Computed values

| crystal | space group | functional | result |
|---|---|---|---|
| CuAu | Pmma | DFT (r2SCAN) | mean Bader basin volume (Cu) 10.9 Å³; mean Bader basin volume (Au) 18.1 Å³ |
| Cs2Rb2ZnBi2 | R-3m, #166 | r²SCAN+rVV10 | mean Bader basin volume (Cs) 46.5 Å³; mean Bader basin volume (Rb) 36.6 Å³; mean Bader basin volume (Zn) 33.6 Å³; mean Bader basin volume (Bi) 70.6 Å³ |